TaNbPd2 (P4/mmm) | DFT-r2SCAN | modulus of elasticity in shear: 72.7 GPa | E: 196 GPa | Poisson's ratio σ: 0.35 | ρ: 12.6 g/cm^3 | B: 213 GPa | A<sub>U</sub>: 4.6
Hg2Cd2ZnTe5 (C2) | r²SCAN+rVV10 | modulus of elasticity in shear: 15 GPa | E: 41 GPa
CaHf4Rh5 (P4/mmm) | DFT-r2SCAN | modulus of elasticity in shear: 46.4 GPa | E: 124 GPa | Poisson's ratio σ: 0.34 | ρ: 11.7 g/cm^3 | B: 127 GPa | A<sub>U</sub>: 0.27
orthorhombic Sc<sub>6</sub>Co<sub>2</sub>In (Immm) | DFT-r2SCAN | modulus of elasticity in shear: 39.8 GPa | E: 101 GPa | Poisson's ratio σ: 0.27 | ρ: 4.56 g/cm^3 | B: 73.6 GPa | A<sub>U</sub>: 0.09
CaMgP (I4/mmm) | DFT-r2SCAN | modulus of elasticity in shear: 48.4 GPa | E: 114 GPa | Poisson's ratio σ: 0.18 | ρ: 2.49 g/cm^3 | B: 59.7 GPa | A<sub>U</sub>: 0.26
tetragonal Hf<sub>4</sub>Mn<sub>3</sub>Ru (P4/mmm) | DFT-r2SCAN | modulus of elasticity in shear: 74.6 GPa | E: 191 GPa | Poisson's ratio σ: 0.28 | ρ: 12.4 g/cm^3 | B: 144 GPa | A<sub>U</sub>: 0.33
LiBC (P63/mmc) | DFT-r2SCAN | modulus of elasticity in shear: 140 GPa | E: 324 GPa | Poisson's ratio σ: 0.16 | ρ: 2.17 g/cm^3 | B: 129 GPa | A<sub>U</sub>: 4.3
rhombohedral LaFe<sub>3</sub>(BO<sub>3</sub>)<sub>4</sub> (R32) | r²SCAN+U | modulus of elasticity in shear: 54.0 GPa | E: 147 GPa | Poisson's ratio σ: 0.36 | ρ: 4.36 g/cm^3 | B: 165 GPa | A<sub>U</sub>: 1.5